Simulation summary

[r2SCAN] orthorhombic Ti2Zr (space group No. 63): modulus of elasticity in shear = 37.2 GPa, E-modulus = 98.1 GPa, Poisson's coefficient ν = 0.32, theoretical density = 5.32 g cm⁻³, bulk modulus of elasticity = 89.6 GPa
[r2SCAN] cubic SnAuCu4 (space group No. 216): modulus of elasticity in shear = 32.9 GPa, E-modulus = 91.1 GPa, Poisson's coefficient ν = 0.38, theoretical density = 11.1 g cm⁻³, bulk modulus of elasticity = 132 GPa, universal anisotropy index A^U = 0.19
[r2SCAN] cubic RuMnTaGe (space group No. 216): modulus of elasticity in shear = 121 GPa, E-modulus = 313 GPa, Poisson's coefficient ν = 0.30, theoretical density = 12.4 g cm⁻³, bulk modulus of elasticity = 258 GPa, universal anisotropy index A^U = 0.01
[r²SCAN+rVV10] triclinic Cu3ThLaBaSb4 (space group No. 1): modulus of elasticity in shear = 47 GPa, E-modulus = 117 GPa